Computed values

Mg2TaPt3 (P4/mmm) was studied in hybrid DFT (HSE06), where its lowest optical phonon at the zone centre (negative if imaginary) equals 60.59 cm⁻¹.

Cu2HgSiSeS2Te (Cm) (-1% uniaxial deformation along [100]) was studied in DFT (r2SCAN), where its lowest optical phonon at the zone centre (negative if imaginary) equals 20.33 cm⁻¹.

MgCuF4 (P21/c) was studied in DFT (r2SCAN), where its lowest optical phonon at the zone centre (negative if imaginary) equals 76.19 cm⁻¹.

Within DFT (PBEsol), MgCdSn2As4 (I-4) is found to have a lowest optical phonon at the zone centre (negative if imaginary) of 47.02 cm⁻¹, a mean lattice thermal conductivity at 300 K of 6.112 W/(m K), a lattice thermal conductivity across the c axis at 300 K of 6.158 W/(m K), a lattice thermal conductivity along the c axis at 300 K of 6.021 W/(m K) and a mean lattice thermal conductivity at 300 K with a single isotope of each element of 6.183 W/(m K).

Within PET-OMAD-S (machine-learned potential), ScAlGe (C2/m) is found to have a lowest optical phonon at the zone centre (negative if imaginary) of 105.8 cm⁻¹.

Within DFT (PBEsol), AgLi4NBr2 (R-3m) is found to have a lowest optical phonon at the zone centre (negative if imaginary) of 52.69 cm⁻¹.

MgCd3SSe3 (R3m) (biaxially strained by +2% in the (0001) plane, cell otherwise fixed) was studied in PET-OMat-S (machine-learned potential), where its lowest optical phonon at the zone centre (negative if imaginary) equals 31.46 cm⁻¹.

Within PET-OMAD-S (machine-learned potential), PdZnAgCu (P4mm) is found to have a lowest optical phonon at the zone centre (negative if imaginary) of 126.5 cm⁻¹.

Sn2HfO4 (P42/mbc) (on the lattice of Sn2TiO4) was studied in CHGNet 0.3.0 (machine-learned potential), where its lowest optical phonon at the zone centre (negative if imaginary) equals 33.25 cm⁻¹.

PtAl5 (P-3m1) (fixed NiAl5 cell) was studied in PET-OMat-S (machine-learned potential), where its lowest optical phonon at the zone centre (negative if imaginary) equals 66.62 cm⁻¹.

Within DFT (PBEsol), YAlN2 (P3m1) is found to have a lowest optical phonon at the zone centre (negative if imaginary) of 169.9 cm⁻¹, a mean electronic relative permittivity of 6.255, a mean lattice thermal conductivity at 300 K of 22.61 W/(m K), a lattice thermal conductivity across the c axis at 300 K of 24.16 W/(m K), a lattice thermal conductivity along the c axis at 300 K of 19.52 W/(m K) and a mean lattice thermal conductivity at 300 K with a single isotope of each element of 22.62 W/(m K).

Ag2GeTe2Se (Cmc21) was studied in DFT-LDA, where its lowest optical phonon at the zone centre (negative if imaginary) equals 23.95 cm⁻¹.

Kr (Pm-3n) (P = 6 GPa) was studied in rVV10, where its lowest optical phonon at the zone centre (negative if imaginary) equals 43.65 cm⁻¹.

Within HISS, Sr2MgZn (P4/mmm) (+1.12% shear, axes [100] and [001]) is found to have a lowest optical phonon at the zone centre (negative if imaginary) of 75.84 cm⁻¹.

CuTlO2 (R-3m) was studied in DFT (PBEsol), where its lowest optical phonon at the zone centre (negative if imaginary) equals 107.3 cm⁻¹.

BaCa2Ag (P4/mmm) was studied in MACE-MPA-0 (machine-learned potential), where its lowest optical phonon at the zone centre (negative if imaginary) equals 43.14 cm⁻¹.

Within DFT (PBEsol), ZnSi (R-3m) is found to have a lowest optical phonon at the zone centre (negative if imaginary) of -74.86 cm⁻¹.

Within DFT (PBEsol), HfMoGe2 (R-3m) is found to have a lowest optical phonon at the zone centre (negative if imaginary) of 102.6 cm⁻¹.

Within HSE12s, SrNi2As2 (I4/mmm) (biaxially strained by +3% in the (100) plane, cell otherwise fixed) is found to have a lowest optical phonon at the zone centre (negative if imaginary) of -42.23 cm⁻¹.

Lu2B (Fm-3m) was studied in DFT (PBEsol), where its lowest optical phonon at the zone centre (negative if imaginary) equals 131.9 cm⁻¹.

ZrNi2Si2 (I4/mmm) (-1.5% biaxial strain in the (110) plane) was studied in DFT (r2SCAN), where its lowest optical phonon at the zone centre (negative if imaginary) equals 163.7 cm⁻¹.

Within DFT (PBEsol), NaRa2O6Br (Fm-3m) (-1.5% biaxial strain in the (001) plane, other dimensions held) is found to have a lowest optical phonon at the zone centre (negative if imaginary) of 94.73 cm⁻¹.

TiZrTaSe6 (P3m1) was studied in r2SCAN+rVV10, where its lowest optical phonon at the zone centre (negative if imaginary) equals 21.50 cm⁻¹.

Within HSE12s, Ta5Fe (P4/mmm) (remark: doubtful: it relaxed to a cell whose proportions differ from the given one's by over 8%) is found to have a lowest optical phonon at the zone centre (negative if imaginary) of 74.55 cm⁻¹.